DFT results

Task: estimate the optB88-vdW+U result for MgZn2Se2Te [Imm2].
Answer: cell volume 314.1 Å³ and number of atoms in the cell 12

Q: What does r2SCAN+U give for Mg5 Ni2 O8 [Immm]?
A: The volume of the unit cell is 288.3 Å³ and the number of atoms in the cell is 30.

Task: estimate the r²SCAN result for Li2ICl [P-4m2].
Answer: cell volume V 104.6 Å³ and number of formula units Z 1

Q: What does r2SCAN+rVV10 give for Cl5 K4 Rb1 [Pmmm]?
A: The cell volume V is 995.7 Å³ and the number of atoms in the cell is 30.

Q: What does r2SCAN-L give for In2 Pd1 Pt1 [P4/mmm]?
A: The volume of the conventional unit cell (4 atoms) is 71.80 Å³.

Task: estimate the HSE06+D3 result for SnH2F2 [C2/c] (remark: doubtful: it relaxed to a cell whose proportions differ from the given one's by over 8%).
Answer: conventional cell volume (Z = 4) 294.1 Å³

Task: estimate the HSE06 result for Ir1 Ti3 [Immm].
Answer: volume of the unit cell 123.8 Å³ and number of formula units Z 2

Task: estimate the PBEsol result for Co6 Ga1 Ta1 [P4/mmm].
Answer: unit cell volume 90.55 Å³ and number of atoms in the cell 8

Task: estimate the r²SCAN result for Hf1 Mo1 O9 W1 [P4mm].
Answer: conventional cell volume 178.1 Å³ and number of formula units Z 1

Task: estimate the r2SCAN+U result for Co3 K1 O6 [P-31m].
Answer: volume of the unit cell 130.2 Å³ and number of formula units Z 1

Q: What does PET-MAD-S 1.6 (machine-learned potential) give for CuScNF [P3m1]?
A: The conventional cell volume (Z = 1) is 57.93 Å³.

Task: estimate the PBE result for H4 Hf1 Zr1 [C2/m].
Answer: volume of the conventional unit cell 107.3 Å³ and number of formula units Z 2

Q: What does LAK give for Cd1 Mg1 S1 Se1 [Pmm2]?
A: The volume of the conventional unit cell (4 atoms) is 105.5 Å³ and the volume per atom is 26.39 Å³.

Task: estimate the B3LYP result for D88 Zr5Si3.
Answer: unit cell volume 314.6 Å³ and number of formula units Z 2

Q: What does HSE06 give for Ag1 Cu1 Se4 Si1 Zn1 [I-4]?
A: The conventional cell volume (Z = 2) is 367.1 Å³.

Q: What does rVV10 give for Bi1 Ge1 S7 Sb3 [P3m1]?
A: The unit cell volume is 297.5 Å³, the number of atoms in the cell is 12 and the volume per atom is 24.79 Å³.

Q: What does r2SCAN+U give for Mg6 O8 V1 [I4/mmm]?
A: The cell volume V (Z = 2) is 296.4 Å³.

Task: estimate the PET-OMAD-S (machine-learned potential) result for B3 In1 P4 [P-43m].
Answer: cell volume V 116.9 Å³, number of formula units Z 1 and volume per atom 14.62 Å³

Task: estimate the PBEsol result for Ag4Pt2GaGe [P-6m2].
Answer: cell volume V 136.7 Å³ and number of formula units Z 1

Task: estimate the HSE06 result for Ga7 N1 P6 [I-4m2].
Answer: unit cell volume 528.5 Å³ and number of formula units Z 2

Q: What does MS2 give for Mg2 Y1 [Fd-3m]?
A: The conventional cell volume (Z = 8) is 619.1 Å³.

Q: What does PBEsol give for C1 Ge2 Si3 [P3m1]?
A: The volume of the conventional unit cell is 104.7 Å³, the number of atoms in the cell is 6 and the volume per atom is 17.44 Å³.

Q: What does PBEsol give for In3 Mg2 Y1 [Pmmm]?
A: The unit cell volume is 139.3 Å³ and the number of atoms in the cell is 6.

Task: estimate the SevenNet-0 (machine-learned potential) result for Pb2SSe [R-3m].
Answer: unit cell volume (hexagonal axes, 12 atoms) 342.8 Å³ and volume per atom 28.57 Å³

Task: estimate the PBE result for Al1 Ga2 In2 P5 [R3m].
Answer: volume of the unit cell (hexagonal axes) 689.6 Å³, number of formula units Z 3 and volume per atom 22.99 Å³

Q: What does r²SCAN give for Li2 Na1 O4 V1 [Pc]?
A: The unit cell volume is 188.3 Å³ and the number of atoms in the cell is 16.

Q: What does SevenNet-0 (machine-learned potential) give for Pd2 Pt1 Ti1 [Cmcm]?
A: The unit-cell volume (16 atoms) is 244.6 Å³ and the volume per atom is 15.29 Å³.

Task: estimate the PBEsol result for Ag1 Cs1 Se2 Zn1 [Cmme].
Answer: conventional cell volume (20 atoms) 561.9 Å³ and volume per atom 28.09 Å³

Q: What does r2SCAN+rVV10 give for Cu2 O7 P2 [P-1]?
A: The volume of the conventional unit cell (22 atoms) is 238.3 Å³ and the volume per atom is 10.83 Å³.

Q: What does PBEsol give for AgZn2AlTe4 [I-42m]?
A: The volume of the conventional unit cell (16 atoms) is 462.2 Å³.

Task: estimate the vdW-DF3-opt2 result for Al2 S3 [R32].
Answer: unit-cell volume (hexagonal axes, 210 atoms) 4271 Å³

Q: What does HSE06 give for C1 Sc8 Si5 [I-4]?
A: The cell volume (28 atoms) is 520.6 Å³.